Computed values

RbLiPt (P4/nmm, no. 129) by DFT-r2SCAN → total magnetic moment per formula unit 0.00 μB
AcGaGe (I41md) by DFT-r2SCAN → total magnetic moment per formula unit 0.00 μB
CdAsP (I2₁2₁2₁, no. 24) by DFT-r2SCAN → total magnetic moment per formula unit 0.00 μB
ErFeC₂ (Amm2, no. 38) by DFT-r2SCAN (remark: 4f moments left out) → total magnetic moment per formula unit 0.00 μB
Zn₇Ga₁₄Ge₁₀N₃₂ (Pm, no. 6) by DFT-r2SCAN → total magnetic moment per formula unit 0.00 μB
CaFe₃O₅ (Cmcm, no. 63) by DFT-r2SCAN → total magnetic moment per formula unit 0.00 μB
Y₅C (R-3m, no. 166) by DFT-r2SCAN → total magnetic moment per formula unit 0.00 μB
Ba16Zr7WO32 (P4/mmm) by r2SCAN0 (remark: the magnetic order is undecided) → total magnetic moment per formula unit 2.00 μB
Fe₂B (C2/m, no. 12) by DFT-HSE06 (remark: another spin order may be lower) → total magnetic moment per formula unit 5.33 μB
Ti(TeO₃)₂ (P2₁, no. 4) by DFT-r2SCAN → total magnetic moment per formula unit 0.00 μB
YZrCo₂ (P4/mmm, no. 123) by MS0 (remark: doubtful; other calculations of this phase find no net moment) → total magnetic moment per formula unit 1.54 μB
CaBiGaB₂O₇ (Cmm2, no. 35) by DFT-r2SCAN → total magnetic moment per formula unit 0.00 μB